RPBE run on half-Heusler CoSbTi finished: Ti spin moment = 0.00 Bohr magnetons, Co spin moment = 0.00 Bohr magnetons